First-principles data

r²SCAN+rVV10 run on Cs₃HgKSe₃ (#9) finished: unit cell volume (Z = 4) = 1282 Å³
DFT-PBEsol run on zinc-blende AlP (F-43m) finished: unit cell volume = 163.4 Å³, number of formula units Z = 4
r²SCAN+rVV10 run on F₃IrN₃ (#19) finished: unit cell volume = 800.2 Å³, number of formula units Z = 8, volume per atom = 14.29 Å³
PET-MAD-S 1.6 (machine-learned potential) run on Zn2SSe (P3m1) finished: unit cell volume = 338.4 Å³, number of atoms in the cell = 16, volume per atom = 21.15 Å³
SCAN+rVV10 run on MgPbSe₂ (#31) finished: unit cell volume = 211.3 Å³, number of atoms in the cell = 8
DFT-HSE06 run on ordered Ga₀.₂₅Sc₀.₂₅In₀.₅N (#8) finished: unit cell volume (16 atoms) = 183.0 Å³, volume per atom = 11.44 Å³
rMS-RPBEl run on Pt5SbSi (P4/mmm) finished: unit cell volume (7 atoms) = 111.4 Å³
PET-OMat-S (machine-learned potential) run on Be₂Cl₅Cs (#5) finished: unit cell volume = 440.7 Å³, number of formula units Z = 2
DFT-r2SCAN run on Ag₂FePd₃ (#123) finished: unit cell volume = 92.31 Å³, number of atoms in the cell = 6
DFT-PBEsol run on Ge₂PdPt (#31) finished: unit cell volume (Z = 2) = 128.0 Å³
DFT-PBEsol run on Hg4S2SeTe (Cm) finished: unit cell volume = 372.0 Å³, number of formula units Z = 2
DFT-HSE06 run on AlInN₂ (#26) finished: unit cell volume = 101.5 Å³, number of formula units Z = 2
r²SCAN+U run on CsCe2Cl6 (P-31m) finished: unit cell volume = 363.4 Å³, number of atoms in the cell = 9, volume per atom = 40.38 Å³
DFT-r2SCAN run on Pd₅Y₃ (#63) finished: unit cell volume = 628.5 Å³, number of atoms in the cell = 32, volume per atom = 19.64 Å³
GFN1-xTB (tight binding) run on AlAs₃Ga₃Sb (#25) finished: unit cell volume = 196.7 Å³, number of formula units Z = 1
DFT-r2SCAN run on Ti2GaAl3 (R-3m) finished: unit cell volume (hexagonal axes) = 281.0 Å³, number of formula units Z = 3
r²SCAN+D3(BJ) run on BiBr₂PTe₂ (#6) finished: unit cell volume = 190.8 Å³, number of formula units Z = 1, volume per atom = 31.79 Å³
r²SCAN+rVV10 run on Sc₂Te₄V (#8) finished: unit cell volume = 383.9 Å³, number of formula units Z = 2
DFT-PBEsol run on CaCu2SiO4 (I-42m) finished: unit cell volume = 185.6 Å³, number of formula units Z = 2
DFT (LDA) run on ordered In₀.₂₅Ga₀.₇₅Sb (#215) finished: unit cell volume (8 atoms) = 234.1 Å³
DFT-PBEsol run on Cr3Se4 (P-1) finished: unit cell volume = 124.3 Å³, number of atoms in the cell = 7
PET-MAD-S 1.6 (machine-learned potential) run on Mg2ZrAu2Ga2 (C2/m) finished: unit cell volume (Z = 2) = 260.5 Å³
DFT-r2SCAN run on MgAl2(PO4)2(OH)2·8H2O (P-1) finished: unit cell volume (Z = 1) = 329.6 Å³, volume per atom = 8.040 Å³
DFT-r2SCAN run on GaO₅ScSi (#62) finished: unit cell volume (32 atoms) = 393.0 Å³